Ba2CuZn2P3 in P63/mmc was studied in r²SCAN, where its band gap pressure coefficient equals -25.8 meV/GPa, its calculated change in band gap per unit volumetric strain equals 1.66 eV, its calculated dE_g^dir/d ln V equals -2.20 eV and its bulk modulus B equals 64.4 GPa. Within SCAN+rVV10, AgLa<sub>5</sub>S<sub>8</sub> in I-4 is found to have a calculated width of the largest electronic gap close to E<sub>F</sub> of 1.856 eV and a calculated energy gap between occupied and unoccupied states of 1.856 eV. Within r²SCAN, Sn<sub>2</sub>In<sub>3</sub>RhLa<sub>3</sub> in P-62m is found to have a volume of 26.9 Å^3/atom. Y<sub>2</sub>Rb<sub>2</sub>Se<sub>3</sub>S in P3m1 was studied in r2SCAN+rVV10, where its S 3p-band center vs. VBM (occupied states) equals -1.90 eV. InCdSbTe in R3m was studied in PET-OMat-S (machine-learned potential) (remark: without LO-TO splitting), where its highest phonon wavenumber at q = 0 (without LO–TO splitting) equals 164 cm^-1. Within HSE, Pt<sub>3</sub>Pd<sub>2</sub>Sb<sub>2</sub> in C2/m is found to have a calculated energy gap including spin-orbit interaction of 0.00 eV. Within r²SCAN, IrMg<sub>3</sub>Sr in Pm-3m is found to have a calculated band-gap energy of 0.00 eV. Within r²SCAN, Pt<sub>6</sub>La<sub>2</sub>As in C2/m is found to have an unscreened Drude ħω_p of 3.35 eV, a lowest unscreened intraband plasma energy over electric-field directions of 3.02 eV, a ħω of the lowest plasmon of 12.40 eV, a Q<sub>LSP</sub> (−ε′/ε″) at 633 nm of 0.04, a total solar absorptance of an opaque surface of 43 % and a fraction of daylight transmitted by a 10-nm-thick film of 26 %. Within HSE, an AlIrTa(10-10) slab in P-62m (6.4 Å thick film) is found to have a WF of 4.46 eV. Within r2SCAN+rVV10, an YLaTe<sub>3</sub>(021) slab in Cmcm (half a plane of Y termination above Te, from the bulk band edges) is found to have a surface electron affinity (EA) of 4.88 eV. Within MVS, a ZnCu<sub>2</sub>Y(100) slab in Pnma (6.8 Å thick film) is found to have a WF of 4.14 eV. Within GGA-PBEsol, Ti<sub>2</sub>ZrH<sub>4</sub> in Fd-3m is found to have a calculated band-gap energy of 0.00 eV. Within HSE, orthorhombic silver aluminate (ε<sub>biax</sub> = +1% in the (001) plane) is found to have a photon energy at which the absorption coefficient reaches 10 μm⁻¹ of 4.991 eV, a reflectance (589 nm) of 9.312 %, an index of refraction n for 589 nm light of 1.878, an imaginary refractive index (589 nm) of 0.000, an index of refraction n for 193 nm light of 2.084 and an imaginary refractive index (193 nm) of 0.499. Interstitial N in ZrBaN<sub>2</sub> in P4/nmm (under the most favorable growth conditions for the defect) was studied in r2SCAN with HSE06 band edges (remark: further charges may be stable), where its defect formation energy ΔH<sub>D</sub>,q (q = 0, E<sub>F</sub> = E<sub>V</sub>) equals 2.55 eV, its defect formation energy ΔH<sub>D</sub>,q (q = -1, E<sub>F</sub> = E<sub>V</sub>) equals 3.84 eV and its defect formation energy ΔH<sub>D</sub>,q (q = -2, E<sub>F</sub> = E<sub>V</sub>) equals 6.71 eV. Tutton salt Cs<sub>2</sub>Mn(SO<sub>4</sub>)<sub>2</sub>·6H<sub>2</sub>O was studied in HSE, where its calculated smallest direct band-gap energy E<sub>g</sub>,dir equals 5.44 eV. Within HSE06+SOC, p-type carriers in Zn<sub>2</sub>SrBaF<sub>8</sub> in I-4 is found to have a maximum PF/τ at room temperature of 5.4 ×10¹⁰ W/(m K² s), a maximum PF/τ at 600 K of 6.9 ×10¹⁰ W/(m K² s) and a maximum PF/τ at 900 K of 6.8 ×10¹⁰ W/(m K² s).